Computed values

According to r2SCAN+rVV10, LaRhSi in P213 has a magnetic moment of 0.00 μB per formula unit. According to OFR2, EuCu2Si2 in I4/mmm (remark: other calculations of this phase find no net moment) has a magnetic moment of 6.69 μB per formula unit. According to r2SCAN, Nb14S5 in Pnma has a total magnetic moment per formula unit of 0.00 μB. At the TASK level, VCdBr4 in C2/m (remark: other calculations of this phase find no net moment) shows a magnetic moment of 3.00 μB/formula unit. At the r2SCAN level, Li2Se2 in P63/mmc shows a net moment of 0.00 μB/formula unit. According to rVV10, Tl2ReBr6 in C2/m (remark: not the ground state) has a net moment per formula unit of 3.00 μB. According to PBE, NdCrO3 in Pnma (remark: 4f moments left out) has a magnetic moment of 0.00 μB per formula unit. At the PBE0 level, zircon-type GdVO4 (remark: in its own antiferromagnetic order) shows a net moment per formula unit of 0.00 μB. At the PBEsol level, La3Co in Pnma shows a total magnetic moment per formula unit of 0.00 μB. According to r2SCAN+U, V7O8 in C2 has a magnetic moment per formula unit of 3.0 μB. At the r2SCAN level, HfZr3 in P63/mmc shows a total spin moment of 0.00 μB/formula unit. At the HSE06 level, CsNaS in P4/nmm shows a magnetic moment of 0.00 μB per formula unit. At the r2SCAN level, PdTlBi2 in P4/nmm shows a total spin moment of 0.00 μB per formula unit. At the PBEsol level, Cs3MoO8 in I-42m (remark: another spin order may be lower) shows a net magnetic moment of 1.00 μB per formula unit. At the PBEsol level, hexagonal FeGe in P6/mmm (remark: other calculations of this phase find no net moment) shows a magnetic moment of 1.28 μB/formula unit. At the r2SCANh level, Cu3Ge2Nb2O12 in Pn-3 (remark: the magnetic order is undecided) shows a total magnetic moment of 0.00 μB/formula unit. According to r2SCAN+rVV10, P4N4Cl8 in I-4 has a net magnetic moment of 0.00 μB per formula unit. At the r2SCAN+U level, ZnFeGe2O6 in C2/c shows a net magnetic moment of 0.00 μB per formula unit. According to r2SCAN, CaSO4 in P42/mcm has a total spin moment of 0.00 μB per formula unit. According to r2SCAN, Sr5GaO2 in Cmmm has a total magnetic moment of 0.00 μB per formula unit. At the r2SCAN+U level, Bi2CrPaO6 in P1 shows a total magnetic moment of 0.00 μB/formula unit. According to r2SCAN+rVV10, Fe2SeS in P4mm has a total spin moment of 0.00 μB per formula unit. At the r2SCAN+rVV10 level, Rb2PtAs2 in Cmcm shows a total magnetic moment of 0.00 μB per formula unit. According to r2SCAN, HgBe15S16 in I-43m has a magnetic moment per formula unit of 0.00 μB. At the r2SCAN level, Ga3S4 in P-3m1 shows a magnetic moment of 0.00 μB/formula unit. According to r2SCAN, NdMnSiF in P4/nmm (remark: 4f moments left out) has a magnetic moment per formula unit of 0.00 μB. At the r2SCAN level, MgCd3S4 in P-4m2 shows a net magnetic moment of 0.00 μB/formula unit. According to HSE06, Gd2Ni2Si5Ge in Amm2 (remark: another spin order may be lower) has a magnetic moment of 14.08 μB per formula unit. According to r2SCAN, Sc3C4 in Immm has a magnetic moment per formula unit of 0.00 μB. According to r2SCAN, CeSF in P4/nmm has a total magnetic moment of 1.00 μB/formula unit. At the PBEsol level, Mg4Co2NiZn in R-3m shows a net magnetic moment of 0.32 μB per formula unit. At the PBE level, BaSbO2Cl in Cmcm shows a net moment per formula unit of 0.00 μB.